| Formula | Symmetry | Method | Result |
|---|---|---|---|
| Ba2EuCmO6 | Fm-3m | r2SCAN | total magnetization 11 μB per formula unit; Js 0.76 T |
| CmMnAsO | No. 129 | r2SCAN | total magnetization 0.00 μB per formula unit |
| LaCo₂CmO₆ | No. 26 | r2SCAN+U | total magnetization 0.00 μB per formula unit |
| Y3Cu2CmO8 | P4mm | r2SCAN+U | total magnetization 0.00 μB per formula unit |